DFT results

tetragonal SnO2 (101)/rhombohedral La4Ti3O12 (0001) interface
functional: r2SCAN+rVV10
work of separation per unit area: 1.37 J m⁻²
minimum distance across the interface d_min: 2.14 angstrom
interface dipole potential: 2.40 eV

ZrSiTe4 (Cmc2_1)
functional: r2SCAN+rVV10
formation energy: -0.57 eV per atom

Pt8SrBaB2 (P6/mmm)
functional: r²SCAN
imaginary part of the interband dielectric function at 3 eV: 12
imaginary part of the interband dielectric function at 5 eV: 5.9

ZnO, defect pair of Na replacing Zn and N replacing O
functional: PBE0
remark: at or just beyond a band edge in HSE06
(-/2-) CTL above the VBM: 3.22 eV
(-/2-) CTL below the CBM: -0.01 eV

fcc Cu (100)/cubic SrTe (100) interface
functional: r2SCAN+rVV10
minimum distance across the interface d_min: 2.67 angstrom
interface dipole potential: 1.58 eV

Pt2Pd6Mo (C2/m)
functional: r²SCAN
electric field gradient Vzz at Mo: 2.69 ×10²¹ V/m²
(Vxx − Vyy)/Vzz at the Mo site: 0.74
absolute value of the nuclear quadrupole coupling constant of molybdenum: 1.43 MHz
highest zero-field quadrupole resonance frequency of the Mo nuclei: 0.396 MHz

AuZn2Ga (P4/mmm)
functional: HSE
remark: doubtful: it includes the strain energy of another functional's geometry
formation energy: -0.12 eV per atom

RuY3N (Cmcm)
functional: r²SCAN
Y 4d contribution to N(EF) in states per eV per Y atom: 0.41
Ru 4d contribution to N(EF) in states per eV per Ru atom: 0.26
N 2p contribution to N(EF) in states per eV per N atom: 0.088

In4AlBi4Sb (P1)
functional: r2SCAN+D3(BJ)-ATM
remark: doubtful: it includes the strain energy of another functional's geometry
formation energy: -0.07 eV per atom

AlTlRb2F6 (Fm-3m)
functional: r2SCAN shifted to the HSE06 gap + SOC
energy at which direct absorption first reaches 10 per micrometre: 6.25 eV
linear absorption coefficient (direct transitions, 589 nm): 0.00 per μm
maximum theoretical PV efficiency for a 0.5-micrometer-thick absorber (direct absorption only): 0.0 %

SnLiF3 (R3m)
functional: r²SCAN
E_above_hull: 17 meV per atom
energy of cohesion: 4.19 eV per atom
density ρ: 4.53 g/cm^3
E_form (SOC): -2.689 eV per atom

ZnK2GeS4 (I-42m), temperature: 300
functional: r²SCAN
c-axis phonon thermal conductivity κph at room temperature (Boltzmann transport equation, r²SCAN meta-GGA): 4.76 W m-1 K-1

VRh2Pd (P4/mmm)
functional: r²SCAN
net spin moment: 0.00 μB per atom

BaRuPF (P4/nmm)
functional: r²SCAN
formation energy: -2.25 eV per atom

RhSrSi2 (R-3m)
functional: r²SCAN
imaginary part of the interband dielectric function at 0.5 eV: 51
imaginary part of the interband dielectric function at 0.75 eV: 33
imaginary part of the interband dielectric function at 1 eV: 16
imaginary part of the interband dielectric function at 1.25 eV: 9.4
imaginary part of the interband dielectric function at 1.5 eV: 7.7
imaginary part of the interband dielectric function at 2 eV: 7.6

Pd2Fe2ZrHf2As4 (Pm)
functional: r²SCAN
electric field gradient Vzz at Zr: -4.62 ×10²¹ V/m²
(Vxx − Vyy)/Vzz at the Zr site: 0.22
absolute value of the nuclear quadrupole coupling constant of zirconium: 19.6 MHz
highest zero-field quadrupole resonance frequency of the Zr nuclei: 5.84 MHz